scheelite-type calcium molybdate (space group I41/a, tetragonal), mobile holes (h⁺); HSE06 + SOC; Seebeck coefficient (1e+18 cm⁻³ doping, 900 K): 849 μV K⁻¹; Seebeck coefficient (1e+19 cm⁻³ doping, 900 K): 651 μV K⁻¹; Seebeck coefficient (1e+20 cm⁻³ doping, 900 K): 452 μV K⁻¹; Seebeck coefficient (1e+21 cm⁻³ doping, 900 K): 254 μV K⁻¹
Ba2ZnSc(BO3)3 (space group P-1, triclinic), mobile holes (h⁺); HSE06 + SOC (remark: The holes are so heavy that they may hop rather than move in bands, which the calculation assumes); Seebeck coefficient (1e+18 cm⁻³ doping, 900 K): 823 μV K⁻¹; Seebeck coefficient (1e+19 cm⁻³ doping, 900 K): 625 μV K⁻¹; Seebeck coefficient (1e+20 cm⁻³ doping, 900 K): 426 μV K⁻¹; Seebeck coefficient (1e+21 cm⁻³ doping, 900 K): 226 μV K⁻¹
BiInS2 (space group C2/m, monoclinic), mobile holes (h⁺); HSE06 + SOC; Seebeck coefficient (1e+18 cm⁻³ doping, 900 K): 23 μV K⁻¹; Seebeck coefficient (1e+19 cm⁻³ doping, 900 K): 24 μV K⁻¹; Seebeck coefficient (1e+20 cm⁻³ doping, 900 K): 35 μV K⁻¹; Seebeck coefficient (1e+21 cm⁻³ doping, 900 K): 22 μV K⁻¹
Ag2SiS3 (space group Cmc21), electrons; HSE06 + SOC; Seebeck coefficient (1e+18 cm⁻³ doping, 900 K): -467 μV K⁻¹; Seebeck coefficient (1e+19 cm⁻³ doping, 900 K): -273 μV K⁻¹; Seebeck coefficient (1e+20 cm⁻³ doping, 900 K): -112 μV K⁻¹